First-principles data

When rhombohedral Pm₆IrO₁₂ [R3̄, No. 148] is calculated with DFT (r2SCAN), the volume of the unit cell (hexagonal axes, 57 atoms) is 845.3 Å³.
When tetragonal Co₅AlIn₂ [I4/mmm, No. 139] is calculated with hybrid DFT (HSE06) (remark: doubtful), the cell volume V is 233.7 Å³ and the number of formula units Z is 2.